DFT results

According to r²SCAN+rVV10, orthorhombic GeSe has a cell volume (8 atoms) of 189.2 Å³. According to PET-MAD-S 1.6+D3(BJ) (machine-learned potential), WSTe [Amm2] has a cell volume (Z = 4) of 255.0 Å³ and a volume per atom of 21.25 Å³. According to r2SCAN, Ca2FeReO6 [P21/c] has a cell volume (Z = 2) of 228.2 Å³. According to r2SCAN, GaSi<sub>23</sub> [Pm-3n, cubic] has a cell volume (48 atoms) of 1058 Å³ and a volume per atom of 22.05 Å³. At the rev-vdW-DF2 level, HfSnTe2 [P4mm, #99] shows a cell volume (Z = 1) of 109.5 Å³ and a volume per atom of 27.37 Å³. At the r²SCAN+rVV10 level, Cu3As2 [R32] shows a cell volume (hexagonal axes, Z = 3) of 239.2 Å³ and a volume per atom of 15.95 Å³. According to r²SCAN+rVV10, BaYb<sub>2</sub>Sb<sub>2</sub> [P-3m1, trigonal] has a cell volume (5 atoms) of 188.2 Å³. According to PET-OMat-S (machine-learned potential), CdZnGe2As4 [I-4] has a cell volume (16 atoms) of 399.3 Å³.